r²SCAN gives Hf3Pd4In (space group P4/mmm) a bulk modulus of 150 GPa.
HSE06 predicts that CrCdInF6 (space group P312) has a bulk modulus of 31 GPa.